r²SCAN gives MoNi5Cu2 (I4/mmm) a reflectivity (450 nm) of 66 %, a reflectivity (550 nm) of 68 %, a reflectivity (633 nm) of 69 % and a reflectivity (650 nm) of 70 %. r²SCAN gives LiLa$_2$Al$_3$ (R$\bar{3}$m, No. 166) a reflectivity (450 nm) of 63 %, a reflectivity (550 nm) of 65 %, a reflectivity (633 nm) of 62 % and a reflectivity (650 nm) of 61 %. r²SCAN gives CaLaAl$_2$Si$_2$ (P$\bar{3}$m1, No. 164) a reflectivity (450 nm) of 42 %, a reflectivity (550 nm) of 41 %, a reflectivity (633 nm) of 47 % and a reflectivity (650 nm) of 46 %. r²SCAN gives Zr$_3$Co$_2$PtAl$_3$ (P$\bar{6}$2m, No. 189) a reflectivity (450 nm) of 56 %, a reflectivity (550 nm) of 60 %, a reflectivity (633 nm) of 59 % and a reflectivity (650 nm) of 60 %. r²SCAN predicts that Sc$_3$Ir$_5$B$_2$ (P4/mbm, No. 127) has a reflectivity (450 nm) of 44 %, a reflectivity (550 nm) of 51 %, a reflectivity (633 nm) of 57 % and a reflectivity (650 nm) of 58 %. r²SCAN gives Nb$_3$Mo$_4$ (R$\bar{3}$, No. 148) a reflectivity (450 nm) of 58 %, a reflectivity (550 nm) of 56 %, a reflectivity (633 nm) of 58 % and a reflectivity (650 nm) of 59 %. r²SCAN predicts that TaPt$_6$Al (P4/mmm, No. 123) has a reflectivity (450 nm) of 61 %, a reflectivity (550 nm) of 58 %, a reflectivity (633 nm) of 57 % and a reflectivity (650 nm) of 57 %. r²SCAN predicts that Sr$_3$Au$_4$In$_2$Ga$_2$ (P$\bar{3}$m1, No. 164) has a reflectivity (450 nm) of 59 %, a reflectivity (550 nm) of 59 %, a reflectivity (633 nm) of 64 % and a reflectivity (650 nm) of 64 %. r2SCAN+rVV10 gives Y$_2$SbTe (R3m, No. 160) a reflectivity (450 nm) of 36 %, a reflectivity (550 nm) of 30 %, a reflectivity (633 nm) of 28 % and a reflectivity (650 nm) of 28 %. r²SCAN gives ScCoNiB$_2$ (I$\bar{4}$m2, No. 119) a reflectivity (450 nm) of 51 %, a reflectivity (550 nm) of 54 %, a reflectivity (633 nm) of 62 % and a reflectivity (650 nm) of 63 %. r²SCAN gives TaCo (Pnma) a reflectivity (450 nm) of 54 %, a reflectivity (550 nm) of 57 %, a reflectivity (633 nm) of 56 % and a reflectivity (650 nm) of 56 %. r²SCAN predicts that LaZnIn$_5$ (P4/mmm, No. 123) has a reflectivity (450 nm) of 64 %, a reflectivity (550 nm) of 72 %, a reflectivity (633 nm) of 73 % and a reflectivity (650 nm) of 73 %. r²SCAN predicts that SrCu$_3$Ga$_2$ (Cmcm, No. 63) has a reflectivity (450 nm) of 48 %, a reflectivity (550 nm) of 57 %, a reflectivity (633 nm) of 66 % and a reflectivity (650 nm) of 66 %. r²SCAN predicts that LaMg$_2$Pd$_2$Sn$_2$ (R$\bar{3}$m, No. 166) has a reflectivity (450 nm) of 40 %, a reflectivity (550 nm) of 41 %, a reflectivity (633 nm) of 37 % and a reflectivity (650 nm) of 36 %. r²SCAN predicts that La$_2$Ru$_2$Ge$_2$C (C2/m, No. 12) has a reflectivity (450 nm) of 42 %, a reflectivity (550 nm) of 46 %, a reflectivity (633 nm) of 44 % and a reflectivity (650 nm) of 44 %. r²SCAN predicts that ScPd$_8$Sb$_2$ (Immm, No. 71) has a reflectivity (450 nm) of 53 %, a reflectivity (550 nm) of 54 %, a reflectivity (633 nm) of 56 % and a reflectivity (650 nm) of 57 %. r²SCAN gives L12 ScIr$_3$ a reflectivity (450 nm) of 53 %, a reflectivity (550 nm) of 69 %, a reflectivity (633 nm) of 66 % and a reflectivity (650 nm) of 66 %. r2SCAN+rVV10 predicts that LaFeP (P4/nmm, No. 129) has a reflectivity (450 nm) of 41 %, a reflectivity (550 nm) of 49 %, a reflectivity (633 nm) of 51 % and a reflectivity (650 nm) of 53 %. r²SCAN predicts that La$_3$Au$_5$Zn$_6$ (Immm, No. 71) has a reflectivity (450 nm) of 54 %, a reflectivity (550 nm) of 63 %, a reflectivity (633 nm) of 63 % and a reflectivity (650 nm) of 64 %. r²SCAN predicts that intermetallic Mg2TcGa3 (R-3m, No. 166) has a reflectivity (450 nm) of 46 %, a reflectivity (550 nm) of 44 %, a reflectivity (633 nm) of 45 % and a reflectivity (650 nm) of 46 %. r²SCAN gives Rh3AgZn4 (P4/mmm) a reflectivity (450 nm) of 53 %, a reflectivity (550 nm) of 55 %, a reflectivity (633 nm) of 56 % and a reflectivity (650 nm) of 56 %. r²SCAN gives Ba$_5$Pd$_6$Ge$_6$ (Im$\bar{3}$m, No. 229) a reflectivity (450 nm) of 40 %, a reflectivity (550 nm) of 44 %, a reflectivity (633 nm) of 41 % and a reflectivity (650 nm) of 40 %. r²SCAN gives Au$_9$Sn (C2/m, No. 12) a reflectivity (450 nm) of 56 %, a reflectivity (550 nm) of 67 %, a reflectivity (633 nm) of 80 % and a reflectivity (650 nm) of 81 %. r²SCAN gives La2MgGa (P4/mmm) a reflectivity (450 nm) of 62 %, a reflectivity (550 nm) of 59 %, a reflectivity (633 nm) of 60 % and a reflectivity (650 nm) of 59 %. r²SCAN predicts that Zr$_2$NiAl$_2$ (C2/c, No. 15) has a reflectivity (450 nm) of 47 %, a reflectivity (550 nm) of 45 %, a reflectivity (633 nm) of 48 % and a reflectivity (650 nm) of 49 %. r²SCAN gives ScPS (P4/nmm, No. 129) a reflectivity (450 nm) of 43 %, a reflectivity (550 nm) of 44 %, a reflectivity (633 nm) of 44 % and a reflectivity (650 nm) of 41 %. r²SCAN predicts that V$_2$ZnAl (P4/mmm, No. 123) has a reflectivity (450 nm) of 59 %, a reflectivity (550 nm) of 56 %, a reflectivity (633 nm) of 54 % and a reflectivity (650 nm) of 55 %. r²SCAN gives Hf$_4$Ru$_3$Ir (I4/mmm, No. 139) a reflectivity (450 nm) of 44 %, a reflectivity (550 nm) of 45 %, a reflectivity (633 nm) of 50 % and a reflectivity (650 nm) of 50 %. r²SCAN predicts that Dy$_2$Al$_3$Ge$_4$ (Cmce, No. 64) has a reflectivity (450 nm) of 62 %, a reflectivity (550 nm) of 63 %, a reflectivity (633 nm) of 63 % and a reflectivity (650 nm) of 63 %. r²SCAN gives Y2Cu2Se (R-3m) a reflectivity (450 nm) of 25 %, a reflectivity (550 nm) of 30 %, a reflectivity (633 nm) of 59 % and a reflectivity (650 nm) of 61 %. r²SCAN predicts that Hf$_2$Al$_6$Si (C2/m, No. 12) has a reflectivity (450 nm) of 64 %, a reflectivity (550 nm) of 60 %, a reflectivity (633 nm) of 62 % and a reflectivity (650 nm) of 63 %. r²SCAN gives Zr$_5$Ga$_2$Bi (I4/mcm, No. 140) a reflectivity (450 nm) of 42 %, a reflectivity (550 nm) of 42 %, a reflectivity (633 nm) of 45 % and a reflectivity (650 nm) of 46 %.